First-principles data

r2SCAN with HSE06's opening predicts that amorphous SiO2/largely crystalline HfO2 with an oxide layer of 75% Al and 25% Ga (remark: a learned potential made the glass) has a computed slab Eg of 4.942 eV.
r2SCAN with HSE06's opening predicts that SiO2(amorphous)/HfO2(largely crystalline) with a layer of 75% Nb–25% Sr mixed oxide (remark: a learned potential made the glass) has a computed slab Eg of 4.133 eV.